First-principles data

Compound, Symmetry, System, Functional, Remark, Result
Co3NiCu6, R3m, "u: 6.7, double counting: fixed, bands: pbesol, kelvin: 600", "PBEsol+DMFT at 600 K with U = 6.7 eV and a fixed double counting, paramagnetic", -, DMFT-calculated electronic gap of the paramagnet 0.0 eV; mass renormalisation factor within DMFT 2.11; DMFT electronic specific heat coefficient per formula unit 89.0 mJ/(mol K²); maximum persistent local magnetic moment along one axis in the paramagnetic state (DMFT) 0.93 μ_B; largest DMFT instantaneous on-site magnetic moment (z component) 1.64 μ_B
ZrNiGe, Pnma, -, "PBEsol+DMFT at 600 K with a fixed double counting, paramagnetic", -, DMFT-calculated electronic gap of the paramagnet 0.0 eV; mass renormalisation factor within DMFT 1.17; DMFT electronic specific heat coefficient per formula unit 1.7 mJ/(mol K²); largest DMFT instantaneous on-site magnetic moment (z component) 1.01 μ_B; maximum persistent local magnetic moment along one axis in the paramagnetic state (DMFT) 0.04 μ_B
ZrTa3Fe7Co, P3m1, "double counting: fixed, bands: pbesol, kelvin: 600", "PBEsol+DMFT at 600 K with a fixed double counting, paramagnetic", -, DMFT-calculated electronic gap of the paramagnet 0.0 eV; mass renormalisation factor within DMFT 1.85; DMFT electronic specific heat coefficient per formula unit 76.2 mJ/(mol K²); maximum persistent local magnetic moment along one axis in the paramagnetic state (DMFT) 0.82 μ_B; largest DMFT instantaneous on-site magnetic moment (z component) 2.00 μ_B
Sm2Mn2Co15, R-3m, "double counting: fixed, bands: r2scan, kelvin: 600", "r²SCAN+DMFT at 600 K with a fixed double counting, paramagnetic", 4f levels left out; 4f moments left out, DMFT-calculated electronic gap of the paramagnet 0.0 eV; instantaneous local moment (DFT+DMFT) 3.39 μ_B
Nb5Fe4Pd, C2/m, "double counting: fixed, bands: r2scan, kelvin: 600", "r²SCAN+DMFT at 600 K with a fixed double counting, paramagnetic", -, DMFT-calculated electronic gap of the paramagnet 0.0 eV; maximum persistent local magnetic moment along one axis in the paramagnetic state (DMFT) 0.99 μ_B; largest DMFT instantaneous on-site magnetic moment (z component) 2.04 μ_B
CeNiC2, Amm2, "double counting: fixed, bands: r2scan, kelvin: 600", "r²SCAN+DMFT at 600 K with a fixed double counting and no 4f levels on trivalent Ce, paramagnetic", -, DMFT-calculated electronic gap of the paramagnet 0.0 eV; mass renormalisation factor within DMFT 1.06; DMFT electronic specific heat coefficient per formula unit 4.4 mJ/(mol K²); DMFT persistent local moment 0.04 μ_B; instantaneous local moment (DFT+DMFT) 1.04 μ_B
Ti12MnAl3, P-6m2, "double counting: fixed, bands: pbesol, kelvin: 600", "PBEsol+DMFT at 600 K with a fixed double counting, paramagnetic", -, DMFT-calculated electronic gap of the paramagnet 0.0 eV; DMFT persistent local moment 3.03 μ_B; instantaneous local moment (DFT+DMFT) 3.34 μ_B
Ti4Mn6AlGe, Amm2, -, "PBEsol+DMFT at 600 K with a fixed double counting, paramagnetic", -, DMFT-calculated electronic gap of the paramagnet 0.0 eV; mass renormalisation factor within DMFT 2.10; DMFT electronic specific heat coefficient per formula unit 65.3 mJ/(mol K²); largest DMFT instantaneous on-site magnetic moment (z component) 2.41 μ_B; maximum persistent local magnetic moment along one axis in the paramagnetic state (DMFT) 1.20 μ_B